DFT results

According to PBEsol, GaCo5 (Cmmm) has a minimum optical phonon frequency ω_min at the Γ point (imaginary modes negative) of 141.7 cm-1.

At the r2SCAN level, SnNbTiB (P-6m2) shows a real relative permittivity (n² − k²) at 633 nm of 11 and an ε″(633 nm) of 19.

At the r2SCAN level, Hg2BaO2Cl2 (P4/mbm) shows an electron Fröhlich coupling constant of 2.42, a polaron binding energy E_pol (electron) of 66 meV, a m*_pol (electron) of 0.64 mₑ, an αh of 4.11, a stabilisation energy of the hole polaron of 114 meV and a h⁺ polaron eff. mass of 3.2 mₑ.

According to HSE06, SrCu3Ge4O12 (Im-3) (-1% biaxial strain in the (001) plane) has a volume per atom of 9.4 Å³ per atom.

According to HSEsol, Cu2TiSnO6 (Pmm2) (remark: not the ground state) has a calculated band gap of 2.93 eV.

According to PET-MAD-S 1.6+D3(BJ) (machine-learned potential), SrCa2NAs (P4/mmm) has a volume per atom of 22.6 Å³ per atom.

According to r²SCAN+rVV10, Sb-121 Moessbauer spectrometry of Bi2SbTe3 (P-3m1) has a δIS (Sb, rel. to InSb) of -3.02 mm/s, an eQV_zz(Sb) of 2.99 mm/s, a zz component of the Sb electric-field-gradient tensor in its principal axis system of -6.81 ×10²¹ V/m² and a quadrupole asymmetry parameter for antimony of 0.00.

According to r2SCAN, IrMoHf2 (Fm-3m) (remark: metallic, and in good metals electrons carry most of the heat) has a bulk-to-shear modulus ratio of 2.28, a longitudinal elastic wave velocity (vl) of 4.56 km/s, a vt of 2.40 km/s, an average acoustic velocity of 2.68 km/s, a Debye temperature θD of 308 K and a κph,min of 0.77 W/(m K).